Computed values

Formula & Space group & Theory & Formation energy [eV per atom] & measured \\
\hline
Sr$_{13}$Y$_{6}$F$_{43}$ & R3 & r2SCAN & -4.31 & - \\
Zr2Zn2Al & Cmmm & r2SCAN & -0.43 & - \\
α-ruthenium triiodide & R-3 & vdW-DF-cx & -0.54 & RuI3 (phase not stated): formation enthalpy = -65.7 kJ/mol (298 K) \\
YPdRhGe$_{2}$ & I-4m2 & r2SCAN & -0.87 & - \\